DFT results

trigonal AsBrTe [P3m1, No. 156] by HSE06+D3 => unit cell volume 86.12 Å³, number of formula units Z 1, volume per atom 28.71 Å³
lead barysilite (O7Pb3Si2) by r2SCAN => unit cell volume (hexagonal axes, Z = 18) 3510 Å³
orthorhombic Cd4Mn3Sc2 [Fmmm, No. 69] by PBEsol (remark: doubtful: it relaxed to a cell whose proportions differ from the given one's by over 8%) => unit cell volume 623.1 Å³, number of formula units Z 4, volume per atom 17.31 Å³
InN [P-6m2] by PBEsol => unit cell volume 26.09 Å³, number of formula units Z 1, volume per atom 13.04 Å³
vacancy-ordered double perovskite rubidium hexachlorostannate [Fm-3m, No. 225] by r2SCAN => unit cell volume 1044 Å³, number of atoms in the cell 36
marcasite-type ruthenium diarsenide [Pnnm, No. 58] by PET-OMAD-S (machine-learned potential) => unit cell volume (Z = 2) 99.67 Å³
Na4LiCe3S8 [R-3m] by r2SCAN => unit cell volume (hexagonal axes, 48 atoms) 1115 Å³
tetragonal zinc aluminum selenide (ZnAl2Se4) [I-42m, No. 121] by PET-OMat-S+D3(BJ) (machine-learned potential) => unit cell volume 327.3 Å³, number of atoms in the cell 14
trigonal AlO3Sn [P-31m, No. 162] by r2SCAN+D3(BJ) => unit cell volume (Z = 2) 137.0 Å³
Hf3BN5 [P21/c] by r2SCAN+rVV10 => unit cell volume 428.0 Å³, number of formula units Z 4
orthorhombic Al3Co7Fe2 [Immm, No. 71] by PET-OMat-S (machine-learned potential) => unit cell volume 275.8 Å³, number of formula units Z 2
rhombohedral Hf4KSe8 [R-3m, No. 166] by r2SCAN => unit cell volume (hexagonal axes) 1207 Å³, number of atoms in the cell 39
monoclinic Au2CaSb2Sr [Cm, No. 8] by PBEsol => unit cell volume 319.8 Å³, number of formula units Z 2
hexagonal AsCaCdH [P63mc, No. 186] by r2SCAN => unit cell volume 161.8 Å³, number of atoms in the cell 8
tetragonal CuIn5Po8 [P-42m, No. 111] by r2SCAN+rVV10 => unit cell volume (14 atoms) 515.6 Å³, volume per atom 36.83 Å³
tetragonal AlCu2Mo [P4/mmm, No. 123] by r2SCAN => unit cell volume (4 atoms) 53.09 Å³
monoclinic GeIn2Se4Sn [P2/m, No. 10] by PET-OMat-S (machine-learned potential) => unit cell volume 205.1 Å³, number of atoms in the cell 8
tetragonal CdK2S4Sn [I-4, No. 82] by LDA => unit cell volume (16 atoms) 421.9 Å³, volume per atom 26.37 Å³
monoclinic AuCuNi2Sn4 [P2/m, No. 10] by PBEsol => unit cell volume (Z = 1) 147.2 Å³
FeS [P-6m2] by LDA (remark: not the ground state) => unit cell volume (Z = 1) 24.18 Å³
rhombohedral CuNi3 [R-3m, No. 166] by PBEsol (remark: doubtful: it relaxed to a cell whose proportions differ from the given one's by over 8%) => unit cell volume (hexagonal axes) 127.0 Å³, number of atoms in the cell 12
hexagonal ErPtSn [P-62m, No. 189] by r2SCAN => unit cell volume (Z = 3) 190.4 Å³
orthorhombic BrHf2O6Ta [Cmcm, No. 63] by r2SCAN+rVV10 => unit cell volume 618.0 Å³, number of formula units Z 4
rhombohedral AgCuF6 [R-3, No. 148] by SevenNet-0 (machine-learned potential) => unit cell volume (hexagonal axes, Z = 3) 354.3 Å³, volume per atom 14.76 Å³
YTiPt [P4/nmm] by PBEsol => unit cell volume 125.9 Å³, number of atoms in the cell 6
monoclinic CuSn [P21/m, No. 11] by r2SCAN => unit cell volume 72.97 Å³, number of atoms in the cell 4
cubic Pt4SrZr [F-43m, No. 216] by PET-MAD-S 1.6 (machine-learned potential) => unit cell volume 445.4 Å³, number of formula units Z 4, volume per atom 18.56 Å³
Pb5SnS6 [C2/m] by PET-MAD-S 1.6 (machine-learned potential) => unit cell volume (24 atoms) 635.0 Å³
triclinic Ge4In2O11 [P-1, No. 2] by MACE-MPA-0+D3(BJ) (machine-learned potential) => unit cell volume 280.4 Å³, number of atoms in the cell 17
trigonal Ga2SbTe [P-3m1, No. 164] by r2SCAN+rVV10 => unit cell volume (8 atoms) 237.0 Å³, volume per atom 29.63 Å³
trigonal MnO6OsRb [P312, No. 149] by r2SCAN => unit cell volume 139.1 Å³, number of atoms in the cell 9, volume per atom 15.46 Å³
WO2 [P63/mmc] by LDA => unit cell volume (6 atoms) 66.79 Å³, volume per atom 11.13 Å³